| Crystal | Symmetry | Functional | Remark | Longitudinal sound velocity vl (polycrystalline) [km/s] | Transverse elastic wave velocity in the polycrystal [km/s] | Debye temperature ΘD from the average sound velocity [K] |
|---|---|---|---|---|---|---|
| orthorhombic Co₆Zn₃SiGe₂ | Cmmm | DFT (PBEsol) | doubtful: it relaxed to a cell whose proportions differ from the given one's by over 8% | 5.761 | 2.853 | 426.1 |
| triclinic ZnAlGaSe₃Te | P1 | DFT (PBEsol) | - | 3.801 | 2.192 | 247.3 |